{"formula": "Zn₆SeTe₅", "sg": "P4̄m2, tetragonal", "xc": "PET-OMat-S (machine-learned potential)", "unit cell volume [Å³]": 342.2, "number of formula units Z": 1, "volume per atom [Å³]": 28.52}
{"formula": "PtSSe", "sg": "Cm, monoclinic", "xc": "HSE06+D3(BJ)", "unit cell volume [Å³]": 330.7, "number of atoms in the cell": 18, "volume per atom [Å³]": 18.37}
{"formula": "CdScAu2Si2", "sg": "P-6m2", "xc": "PET-OMAD-S (machine-learned potential)", "unit-cell volume [Å³]": 105.4, "number of atoms in the cell": 6}
{"formula": "TiPtSiGe", "sg": "Pmc2₁, orthorhombic", "xc": "PET-OMAD-S (machine-learned potential)", "remark": "doubtful: it relaxed to a cell whose proportions differ from the given one's by over 8%", "cell volume [Å³]": 123.5, "number of formula units Z": 2}
{"formula": "BeMg₂S₂Se", "sg": "P3m1, trigonal", "xc": "PBE", "volume of the conventional unit cell [Å³]": 127.6, "number of atoms in the cell": 6}
{"formula": "dicalcium diphosphate", "sg": "C2/m, monoclinic", "xc": "PET-OMat-S (machine-learned potential)", "volume of the unit cell (Z = 2) [Å³]": 296.2}
{"formula": "LaLuO₂", "sg": "R3̄m, rhombohedral", "xc": "r2SCAN", "volume of the unit cell (hexagonal axes) [Å³]": 180.6, "number of atoms in the cell": 12, "volume per atom [Å³]": 15.05}
{"formula": "Ba₇CaNb₄V₄O₂₄", "sg": "Cm, monoclinic", "xc": "r²SCAN+U", "unit-cell volume [Å³]": 1050, "number of atoms in the cell": 80}
{"formula": "alpha-BeH2", "sg": "Ibam", "xc": "PBEsol, at 300 K with vibrations, on the crystal relaxed again in that", "unit cell volume (Z = 12) [Å³]": 277.6}
{"formula": "B₂PN", "sg": "P4̄m2, tetragonal", "xc": "PBEsol", "volume of the unit cell [Å³]": 34.43, "number of formula units Z": 1}
{"formula": "Sc2IrCu", "sg": "Fm-3m", "xc": "LDA", "unit-cell volume [Å³]": 253.1, "number of atoms in the cell": 16}
{"formula": "InGa₄P₅", "sg": "I4̄, tetragonal", "xc": "r²SCAN+rVV10", "volume of the unit cell [Å³]": 421.1, "number of formula units Z": 2}
{"formula": "Ni2Co2Te5", "sg": "P-1", "xc": "r2SCAN", "conventional cell volume (18 atoms) [Å³]": 360.9}
{"formula": "Ca3Pt4Cd8", "sg": "Fm-3m", "xc": "PBEsol", "unit cell volume (Z = 8) [Å³]": 2423}
{"formula": "cubic zirconium(IV) carbide", "xc": "LDA", "unit cell volume (Z = 4) [Å³]": 99.52}
{"formula": "La₂CoNiO₆", "sg": "R3̄, rhombohedral", "xc": "MACE-MPA-0 (machine-learned potential)", "cell volume (hexagonal axes) [Å³]": 356.9, "number of formula units Z": 3}
{"formula": "CaCo₂As₂", "sg": "I4/mmm, tetragonal", "xc": "revTPSS", "cell volume V (10 atoms) [Å³]": 158.4}
{"formula": "TaV₂Mo₅", "sg": "I4/mmm, tetragonal", "xc": "HISS", "unit-cell volume [Å³]": 238.8, "number of formula units Z": 2, "volume per atom [Å³]": 14.93}
{"formula": "Nb₅VC₆", "sg": "P3̄m1, trigonal", "xc": "PBEsol", "volume of the conventional unit cell [Å³]": 127.8, "number of atoms in the cell": 12}
{"formula": "NbPSe", "sg": "Immm, orthorhombic", "xc": "r2SCAN", "unit-cell volume [Å³]": 211.1, "number of atoms in the cell": 12}
{"formula": "Au₄InGe", "sg": "P6̄m2, hexagonal", "xc": "PBE", "unit-cell volume (Z = 1) [Å³]": 115.6}
{"formula": "Ti₂Nb₂CN₃", "sg": "I4/mmm, tetragonal", "xc": "LDA", "cell volume [Å³]": 158.8, "number of atoms in the cell": 16}
{"formula": "BaWF₈", "sg": "P4₂/mbc, tetragonal", "xc": "r2SCAN", "unit-cell volume (80 atoms) [Å³]": 1048}
{"formula": "MgTi2O4", "sg": "Fd-3m", "xc": "SOGGA", "unit cell volume [Å³]": 596.3, "number of atoms in the cell": 56, "volume per atom [Å³]": 10.65}
{"formula": "Hg₅S₄Te", "sg": "I4̄m2, tetragonal", "xc": "PET-OMAD-S (machine-learned potential)", "unit cell volume [Å³]": 540.7, "number of formula units Z": 2}
{"formula": "La₂Co₁₃Si₄", "sg": "C2/m, monoclinic", "xc": "PBE", "unit cell volume (Z = 2) [Å³]": 496.7}
{"formula": "K₂AgBr₅", "sg": "I4mm, tetragonal", "xc": "MS1", "unit cell volume (16 atoms) [Å³]": 552.2}
{"formula": "Ba2NiP", "sg": "R3m", "xc": "PET-OMat-S (machine-learned potential)", "unit cell volume (hexagonal axes, Z = 3) [Å³]": 395.0}
{"formula": "LiCeSn", "sg": "P63mc", "xc": "r2SCAN", "cell volume V [Å³]": 628.3, "number of formula units Z": 8}
{"formula": "Sc3MgAg4", "sg": "P4/mmm", "xc": "PBEsol", "conventional cell volume (Z = 1) [Å³]": 151.9}
{"formula": "EuH₂S₂", "sg": "P2₁/m, monoclinic", "xc": "r²SCAN+rVV10", "conventional cell volume (10 atoms) [Å³]": 186.9}
{"formula": "Zr₄RhGe", "sg": "I422, tetragonal", "xc": "PBEsol", "conventional cell volume (Z = 2) [Å³]": 230.4, "volume per atom [Å³]": 19.20}